First-principles data

## Ca10Si6F (I-42m)
r2SCAN meta-GGA results
remark: metallic, and in good metals electrons carry most of the heat
B/G: 1.66
longitudinal sound velocity: 6.05 km/s
S-wave velocity VS: 3.50 km/s
average sound velocity: 3.89 km/s
TD: 395 K
minimum lattice thermal conductivity: 0.85 W m⁻¹ K⁻¹

## SnGe3S4 (Pm)
r2SCAN+rVV10 results
B/G: 1.33
longitudinal sound velocity: 3.76 km/s
S-wave velocity VS: 2.30 km/s
average sound velocity: 2.54 km/s
TD: 270 K
minimum lattice thermal conductivity: 0.59 W m⁻¹ K⁻¹

## Sr2OsH6 (Fm-3m)
r2SCAN meta-GGA results
B/G: 1.58
longitudinal sound velocity: 4.23 km/s
S-wave velocity VS: 2.48 km/s
average sound velocity: 2.75 km/s
TD: 355 K
minimum lattice thermal conductivity: 0.96 W m⁻¹ K⁻¹

## La6RuIrPt2 (R3)
r2SCAN meta-GGA results
remark: metallic, and in good metals electrons carry most of the heat
B/G: 2.74
longitudinal sound velocity: 2.92 km/s
S-wave velocity VS: 1.45 km/s
average sound velocity: 1.63 km/s
TD: 155 K
minimum lattice thermal conductivity: 0.33 W m⁻¹ K⁻¹

## GaP (P42/mnm)
r2SCAN meta-GGA results
B/G: 1.96
longitudinal sound velocity: 5.84 km/s
S-wave velocity VS: 3.22 km/s
average sound velocity: 3.59 km/s
TD: 385 K
minimum lattice thermal conductivity: 0.89 W m⁻¹ K⁻¹
measured: GaP (F-43m): longitudinal speed of sound = 6.32 km/s (298 K), transverse speed of sound = 3.75 km/s; GaP (zincblende, F-43m): Debye temperature = 456 K

## Rb2ZrSeS2 (Cmcm)
r2SCAN+rVV10 results
B/G: 2.18
longitudinal sound velocity: 3.43 km/s
S-wave velocity VS: 1.83 km/s
average sound velocity: 2.04 km/s
TD: 193 K
minimum lattice thermal conductivity: 0.40 W m⁻¹ K⁻¹

## C2H7N4O5PZn (P21/c)
r2SCAN+rVV10 results
B/G: 2.40
longitudinal sound velocity: 4.87 km/s
S-wave velocity VS: 2.52 km/s
average sound velocity: 2.82 km/s
TD: 408 K
minimum lattice thermal conductivity: 1.3 W m⁻¹ K⁻¹

## ZrAuZnGa (Pmmm)
r2SCAN meta-GGA results
remark: metallic, and in good metals electrons carry most of the heat
B/G: 2.24
longitudinal sound velocity: 4.41 km/s
S-wave velocity VS: 2.33 km/s
average sound velocity: 2.60 km/s
TD: 300 K
minimum lattice thermal conductivity: 0.75 W m⁻¹ K⁻¹